compound & symmetry & theory & remark & result \\
\hline
MoB-type WB & - & LDA & - & unit cell volume 161.3 Å³; number of formula units Z 8 \\
La6Ge2SbTe3 & C2/m & r2SCAN+rVV10 & - & unit cell volume (24 atoms) 795.8 Å³ \\
BaMgHgSb2 & P3m1 & PBE & - & unit cell volume (5 atoms) 165.4 Å³; volume per atom 33.08 Å³ \\
Rh$_3$CeSi$_2$ & Imma & r2SCAN & - & unit cell volume (24 atoms) 388.1 Å³ \\
Si$_3$C & P$\bar{4}$m2 & SevenNet-0 (machine-learned potential) & doubtful: it relaxed to a cell whose proportions differ from the given one's by over 8% & unit cell volume 57.55 Å³; number of formula units Z 1 \\
TaCu3 & P63/mmc & HSE06 & - & unit cell volume 107.7 Å³; number of atoms in the cell 8; volume per atom 13.46 Å³ \\
TlScTe$_2$O$_8$ & P$\bar{3}$m1 & r2SCAN & - & unit cell volume 217.8 Å³; number of formula units Z 1 \\
AlGaTa$_2$ & C2 & HSE06 & - & unit cell volume 131.3 Å³; number of formula units Z 2 \\